{"compound": "CrPdPt₄", "space_group": "Pmmm", "method": "BLYP", "remark": "other calculations of this phase find no net moment", "magnetic moment [μB/formula unit]": 2.06}
{"compound": "Mo₂S₄V", "space_group": "C2/m", "method": "LDA", "remark": "other calculations of this phase find no net moment", "total magnetic moment [μB per formula unit]": 1.99}
{"compound": "Cd₃LaRbSe₅", "space_group": "P3m1", "method": "r²SCAN+rVV10", "net moment per formula unit [μB]": 0.00}
{"compound": "Cu₄Sn₄Ti₃", "space_group": "I4̄2m", "method": "r²SCAN", "net magnetic moment [μB per formula unit]": 0.00}
{"compound": "Bi₂Rh", "space_group": "Pa3̄", "method": "r²SCAN+rVV10", "total magnetic moment [μB/formula unit]": 0.00}
{"compound": "KNa2Ca4Fe8As8P4", "space_group": "P-1", "method": "r²SCAN", "total magnetic moment [μB/formula unit]": 0.00}
{"compound": "B₂BaS₄", "space_group": "Cc", "method": "GGA-PBE", "total magnetic moment [μB/formula unit]": 0.00}
{"compound": "rutile F₂Ni", "space_group": "P4₂/mnm", "method": "HSEsol", "total magnetic moment per formula unit [μ_B]": 0.00}
{"compound": "As₂C₃Ti₄", "space_group": "R3̄m", "method": "r²SCAN", "magnetic moment [μB per formula unit]": 0.00}
{"compound": "ZnGaAlTe4", "space_group": "I-4", "method": "r²SCAN+rVV10", "total spin moment [μB per formula unit]": 0.00}
{"compound": "NiAs-type ILa", "method": "r²SCAN", "total spin moment [μB/formula unit]": 0.00}
{"compound": "SrSn3Nb8O24", "space_group": "P1", "method": "r²SCAN", "magnetic moment [μB/formula unit]": 0.00}